First-principles data

## Li4Sr3Si2N6 in C2/m, electrons
HSE06 + SOC results
S (900 K, doping 1e+18 cm⁻³): -642 uV/K
S (900 K, doping 1e+19 cm⁻³): -444 uV/K
S (900 K, doping 1e+20 cm⁻³): -250 uV/K
S (900 K, doping 1e+21 cm⁻³): -87 uV/K